First-principles data

AM05+U predicts that ordered Zr0.5Ti0.5O2 (#65) has a unit cell volume (12 atoms) of 140.2 Å³.